First-principles data

## C$_{15}$H$_{12}$BrClN$_{2}$O$_{3}$ (space group Cc, No. 9)
r2SCAN+rVV10 results
distance to the convex hull: 323 meV per atom
atomization energy per atom: 5.00 eV/atom
density ρ: 1.79 g/cc

## Ba-Pd-Pt-Sn compound Ba$_{2}$Pd$_{4}$PtSn$_{3}$ (space group P$\bar{4}$m2, No. 115)
r2SCAN results
first-neighbor distance r(Pd–Sn): 2.67 Å
first-neighbor distance r(Pd–Pt): 2.74 Å
first-neighbor distance r(Ba–Pd): 3.47 Å

## yttrium copper antimonide (Y$_{3}$Cu$_{3}$Sb$_{4}$) (space group I$\bar{4}$3d, No. 220), Sn incorporated on the Sb sublattice (Sn$_{\mathrm{Sb}}$), Δμ at the growth limit of lowest defect ΔH$_{f}$
r2SCAN with HSE06 band edges results
E$_{form}$ at the VBM (q = 0): 1.19 eV
E$_{form}$ at the VBM (q = -1): 1.20 eV

## CaLaAgGa (space group F-43m)
HSEsol results
electronic DOS in a window of about ±0.2 eV centered on the Fermi energy: 0.520 states/eV per atom
mean magnitude of the group velocity on the Fermi surface: 5.239 10⁵ m/s
Voigt–Reuss–Hill shear modulus: 25.15 GPa
E$_{VRH}$: 65.00 GPa
C11: 72.33 GPa
C12: 42.02 GPa